Calculated properties

## MgCoO2 in #156
PBE results
remark: not the ground state
conventional cell volume (4 atoms): 47.99 Å³